tetragonal SrRhPdSn2 (P4/nmm) by r2SCAN => electronic DOS at the Fermi energy 0.39 per eV per atom